{"formula": "CoMnTiSi", "sg": "F4̄3m, cubic", "xc": "DFT-r2SCAN", "electrons per atom (filled shells, Si 3p)": 3.1, "band centre from the valence band top (filled shells, Si 3p) [eV]": -4.33}
{"formula": "CoSbP₂O₈", "sg": "P1̄, triclinic", "xc": "r2SCAN+U", "electrons per atom (filled shells, Co 3d)": 7.2, "band centre from the valence band top (filled shells, Co 3d) [eV]": -2.44, "electrons per atom (filled shells, Sb 5s)": 1.2, "band centre from the valence band top (filled shells, Sb 5s) [eV]": -7.44, "electrons per atom (filled shells, Sb 5p)": 1.2, "band centre from the valence band top (filled shells, Sb 5p) [eV]": -6.05}
{"formula": "SnAgCa", "sg": "P6̄m2, hexagonal", "xc": "DFT-r2SCAN", "electrons per atom (filled shells, Ag 4d)": 9.8, "band centre from the Fermi level (filled shells, Ag 4d) [eV]": -5.22, "electrons per atom (filled shells, Sn 5s)": 1.6, "band centre from the Fermi level (filled shells, Sn 5s) [eV]": -7.53, "electrons per atom (filled shells, Sn 5p)": 3.7, "band centre from the Fermi level (filled shells, Sn 5p) [eV]": -2.26}
{"formula": "In₃KBr₄", "sg": "P2/c, monoclinic", "xc": "r2SCAN+rVV10", "electrons per atom (filled shells, K 3p)": 6.0, "band centre from the valence band top (filled shells, K 3p) [eV]": -13.54, "electrons per atom (filled shells, In 5s)": 1.8, "band centre from the valence band top (filled shells, In 5s) [eV]": -2.96, "electrons per atom (filled shells, In 5p)": 1.0, "electrons per atom (filled shells, Br 4p)": 5.4}
{"formula": "VCa₃I₈", "sg": "R3̄m, rhombohedral", "xc": "r2SCAN+U+rVV10", "electrons per atom (filled shells, V 3d)": 3.7, "band centre from the valence band top (filled shells, V 3d) [eV]": -0.58, "electrons per atom (filled shells, I 5p)": 5.6, "band centre from the valence band top (filled shells, I 5p) [eV]": -1.86}
{"formula": "Ag2Cr2RhS6", "sg": "C2/m", "xc": "DFT-r2SCAN", "electrons per atom (filled shells, Ag 4d)": 9.8, "band centre from the Fermi level (filled shells, Ag 4d) [eV]": -3.60, "electrons per atom (filled shells, Cr 3d)": 4.7, "band centre from the Fermi level (filled shells, Cr 3d) [eV]": -2.39, "electrons per atom (filled shells, Rh 4d)": 7.8, "band centre from the Fermi level (filled shells, Rh 4d) [eV]": -2.61}
{"formula": "BaIn2Sn4", "sg": "Cmmm", "xc": "DFT-r2SCAN", "electrons per atom (filled shells, Sn 5s)": 1.5, "band centre from the Fermi level (filled shells, Sn 5s) [eV]": -6.91, "electrons per atom (filled shells, Sn 5p)": 2.6, "band centre from the Fermi level (filled shells, Sn 5p) [eV]": -2.80}
{"formula": "Cu2ZnOsO6", "sg": "C2/c", "xc": "r2SCAN+U", "electrons per atom (filled shells, Cu 3d)": 9.5, "band centre from the valence band top (filled shells, Cu 3d) [eV]": -1.95, "electrons per atom (filled shells, Zn 3d)": 9.9, "band centre from the valence band top (filled shells, Zn 3d) [eV]": -5.01, "electrons per atom (filled shells, Os 5d)": 4.9, "band centre from the valence band top (filled shells, Os 5d) [eV]": -6.02}
{"formula": "Rh3IrAl4", "sg": "Pmmm", "xc": "DFT-r2SCAN", "electrons per atom (filled shells, Rh 4d)": 8.5, "band centre from the Fermi level (filled shells, Rh 4d) [eV]": -3.66, "electrons per atom (filled shells, Ir 5d)": 8.2, "band centre from the Fermi level (filled shells, Ir 5d) [eV]": -4.01, "electrons per atom (filled shells, Al 3p)": 2.1, "band centre from the Fermi level (filled shells, Al 3p) [eV]": -5.09}
{"formula": "NaBaPdF6", "sg": "C2", "xc": "DFT-r2SCAN", "electrons per atom (filled shells, Ba 5p)": 5.9, "band centre from the valence band top (filled shells, Ba 5p) [eV]": -10.78, "electrons per atom (filled shells, Pd 4d)": 7.9, "band centre from the valence band top (filled shells, Pd 4d) [eV]": -3.08, "electrons per atom (filled shells, F 2p)": 5.7, "band centre from the valence band top (filled shells, F 2p) [eV]": -3.66}
{"formula": "Al₃NbZr₄", "sg": "P4/mmm, tetragonal", "xc": "DFT-r2SCAN", "electrons per atom (filled shells, Zr 4d)": 3.1, "band centre from the Fermi level (filled shells, Zr 4d) [eV]": -1.83, "electrons per atom (filled shells, Nb 4d)": 4.4, "band centre from the Fermi level (filled shells, Nb 4d) [eV]": -1.43, "electrons per atom (filled shells, Al 3p)": 2.3, "band centre from the Fermi level (filled shells, Al 3p) [eV]": -2.51}
{"formula": "Ti₆GeSb₂", "sg": "P6̄2m, hexagonal", "xc": "DFT-r2SCAN", "electrons per atom (filled shells, Ti 3d)": 3.0, "band centre from the Fermi level (filled shells, Ti 3d) [eV]": -1.70, "electrons per atom (filled shells, Ge 4s)": 1.3, "band centre from the Fermi level (filled shells, Ge 4s) [eV]": -9.61, "electrons per atom (filled shells, Ge 4p)": 3.3, "band centre from the Fermi level (filled shells, Ge 4p) [eV]": -3.41}
{"formula": "Sc₄BaO₆", "sg": "Cmcm, orthorhombic", "xc": "DFT-r2SCAN", "electrons per atom (filled shells, Ba 5p)": 5.8, "band centre from the Fermi level (filled shells, Ba 5p) [eV]": -14.23, "electrons per atom (filled shells, Sc 3d)": 1.4, "band centre from the Fermi level (filled shells, Sc 3d) [eV]": -4.95, "electrons per atom (filled shells, O 2p)": 5.0, "band centre from the Fermi level (filled shells, O 2p) [eV]": -6.25}
{"formula": "Al₄Ga₃AgCa₂", "sg": "P4̄m2, tetragonal", "xc": "DFT-r2SCAN", "electrons per atom (filled shells, Al 3p)": 2.3, "band centre from the Fermi level (filled shells, Al 3p) [eV]": -3.46}
{"formula": "Ag₂Y₆Ge", "sg": "P6̄2m, hexagonal", "xc": "DFT-r2SCAN", "electrons per atom (filled shells, Ge 4p)": 3.3, "band centre from the Fermi level (filled shells, Ge 4p) [eV]": -2.28}
{"formula": "Tl2MnPuCl8", "sg": "P-1", "xc": "r2SCAN+U", "electrons per atom (filled shells, Pu 5f)": 4.8, "band centre from the valence band top (filled shells, Pu 5f) [eV]": -2.47, "electrons per atom (filled shells, Cl 3p)": 5.4, "band centre from the valence band top (filled shells, Cl 3p) [eV]": -2.33}